Compound	Symmetry	System	Method	E_ads(O) from r2SCAN [eV]
TiAuGa2	P4/mmm	(111) surface	DFT (r2SCAN)	-1.26